crystal  space group  functional  magnetic moment per formula unit [μB]
GeTeS4  P-1, no. 2  r2SCAN+rVV10  0.00